First-principles data

Sn₃AlIr₄Y₂ in No. 115 | DFT (r2SCAN) | second-order elastic constant C11 157 GPa | second-order elastic constant C12 140 GPa | second-order elastic constant C13 132 GPa | second-order elastic constant C33 205 GPa | second-order elastic constant C66 46.3 GPa